Compound & Space group & Method & Result \\
\hline
rhombohedral copper magnesium selenide (CuMgSe2) & #160 & RPBE & volume of the conventional unit cell (hexagonal axes, Z = 3) 308.0 Å³; volume per atom 25.67 Å³ \\
rhombohedral cadmium hafnium arsenide (CdHfAs2) & #166 & r²SCAN+SOC & volume of the conventional unit cell (hexagonal axes) 261.0 Å³; number of atoms in the cell 12; volume per atom 21.75 Å³ \\
trigonal lithium silver bismuth selenide (LiAgBi2Se4) & #164 & r²SCAN+rVV10 & volume of the conventional unit cell (Z = 1) 195.6 Å³ \\
Ru2Co2Ni3 & Cmmm & DFT (PBEsol) & volume of the conventional unit cell 159.9 Å³; number of formula units Z 2 \\
monoclinic magnesium zinc oxide (Mg5ZnO6) & #8 & DFT (PBEsol) & volume of the conventional unit cell 266.6 Å³; number of formula units Z 2; volume per atom 11.11 Å³ \\
cubic zinc gold fluoride (ZnAuF3) & #221 & DFT (PBE) & volume of the conventional unit cell (Z = 1) 67.85 Å³ \\
trigonal Sn2SbAsTe5 & #156 & rev-vdW-DF2 & volume of the conventional unit cell (Z = 1) 279.9 Å³ \\
monoclinic calcium cadmium germanide (Ca3Cd2Ge4) & #12 & DFT (PBEsol) & volume of the conventional unit cell 408.0 Å³; number of atoms in the cell 18; volume per atom 22.66 Å³ \\
Ge2SeTe & R-3m & DFT (PBE) & volume of the conventional unit cell (hexagonal axes) 301.3 Å³; number of atoms in the cell 12 \\
rhombohedral magnesium zinc sulfide (MgZnS2) & #160 & PBEsol+D3(BJ) & volume of the conventional unit cell (hexagonal axes, 12 atoms) 248.6 Å³ \\
monoclinic lead manganese zirconium oxide (Pb7MnZr8O24) & #6 & DFT (PBEsol) & volume of the conventional unit cell 554.0 Å³; number of formula units Z 1 \\
tetragonal barium palladium zinc silicide (BaPdZn2Si) & #107 & vdW-DF3-opt2 & volume of the conventional unit cell 204.9 Å³; number of atoms in the cell 10 \\